First-principles data

NbZrO4 (P-4m2) by MACE-MPA-0 (machine-learned potential) → unit cell volume (6 atoms) 67.84 Å³